DFT results

[DFT-r2SCAN] ZnSc2S4 (Fd-3m): isochoric heat capacity (50 K) = 29.4 J/(mol K), isochoric heat capacity (100 K) = 84.0 J/(mol K), isochoric heat capacity (200 K) = 139.3 J/(mol K), isochoric heat capacity (298 K) = 156.8 J/(mol K), isochoric heat capacity (600 K) = 170.1 J/(mol K), isochoric heat capacity (1000 K) = 172.9 J/(mol K)
[a learned potential, harmonic, on a structure that the potential relaxed and DFT didn't] Sr2LaAuO6 (P2_1/c, monoclinic), element: Au: ratio of the lowest phonon gap's upper edge to its lower (1 if there is no gap) by a learned potential = 1.11, zero-point energy by a learned potential = 55.7 meV per atom, vibrational entropy at 298 K by a learned potential = 242 J/(mol K), mean frequency of Au's vibrations by a learned potential = 210 cm⁻¹, root-mean-square displacement of Au along one axis at 298 K by a learned potential = 0.055 Å
[DFT-r2SCAN] ScHf2Zn2 (Cmcm, orthorhombic): energy above hull = 60 meV/atom, cohesive energy = 4.16 eV/atom, states at Fermi level = 0.56 per eV per atom, unenhanced Sommerfeld coefficient = 6.65 mJ/(mol K²), density = 9.35 g/cm³, formation energy with spin-orbit coupling = -0.225 eV/atom
[PBEsol+DMFT] marcasite cobalt pernitride (CoN2): electronic heat capacity coefficient γ = 8.616 mJ/(mol K²)
[DFT-r2SCAN] Ti3Rh2Ir (P4/mmm, tetragonal): energy above hull = 24 meV/atom, cohesive energy = 6.19 eV/atom, states at Fermi level = 0.72 per eV per atom, unenhanced Sommerfeld coefficient = 10.20 mJ/(mol K²), density = 10.14 g/cm³, formation energy with spin-orbit coupling = -0.841 eV/atom
[DFT-r2SCAN] Ni-B glass (25 at.% B, balance Ni) (remark: a learned potential made the glass): vibrational entropy at 300 K = 2.93 k_B per atom, zero-point energy = 51.3 meV/atom
[r²SCAN+rVV10] BaScP (P4/nmm, tetragonal): energy above hull = 41 meV/atom, cohesive energy = 4.44 eV/atom, states at Fermi level = 0.63 per eV per atom, unenhanced Sommerfeld coefficient = 4.47 mJ/(mol K²), density = 3.78 g/cm³
[PBEsol+DMFT] TiAuZnGa (P-1, triclinic): electronic heat capacity coefficient γ = 5.840 mJ/(mol K²)
[DFT-r2SCAN] Sr2ScO4 (I4/mmm, tetragonal): energy above hull = 111 meV/atom, cohesive energy = 5.72 eV/atom, states at Fermi level = 0.59 per eV per atom, unenhanced Sommerfeld coefficient = 9.66 mJ/(mol K²), density = 4.49 g/cm³
[DFT-r2SCAN] Ti6TaZn5 (Immm, orthorhombic): energy above hull = 49 meV/atom, cohesive energy = 3.79 eV/atom, states at Fermi level = 0.73 per eV per atom, unenhanced Sommerfeld coefficient = 20.6 mJ/(mol K²), density = 7.00 g/cm³, formation energy with spin-orbit coupling = -0.173 eV/atom
[DFT-r2SCAN] La5PtAg4 (P4/mmm): energy above hull = 37 meV/atom, cohesive energy = 4.12 eV/atom, states at Fermi level = 0.84 per eV per atom, unenhanced Sommerfeld coefficient = 19.9 mJ/(mol K²), density = 8.10 g/cm³, formation energy with spin-orbit coupling = -0.436 eV/atom
[PBEsol+DMFT] TaMoSi3C5 (R3m, rhombohedral): electronic heat capacity coefficient γ = 10.85 mJ/(mol K²)
[r²SCAN+rVV10] chalcopyrite copper aluminum telluride (CuAlTe2): volume at 300 K = 27.26 Å³/atom, density at 300 K = 5.27 g/cm³, static bulk modulus = 59 GPa, bulk modulus at 0 K = 58 GPa, bulk modulus at 300 K = 57 GPa, heat capacity at constant pressure at 300 K = 94.4 J/(mol K) [measured: density 5.47 g/cm³ (chalcopyrite, 298 K)]
[DFT-r2SCAN] Ca3Ag8In (R3m): energy above hull = 38 meV/atom, cohesive energy = 2.87 eV/atom, states at Fermi level = 0.40 per eV per atom, unenhanced Sommerfeld coefficient = 11.4 mJ/(mol K²), density = 7.15 g/cm³
[PBEsol+DMFT] Ni5GaP (P4/mmm, tetragonal), biaxial ε∥ = -1.6%, (100) plane: electronic heat capacity coefficient γ = 3.325 mJ/(mol K²)
[PBEsol+DMFT] CsCl-type ruthenium monosilicide (RuSi) (Pm-3m, cubic): electronic heat capacity coefficient γ = 0.630 mJ/(mol K²)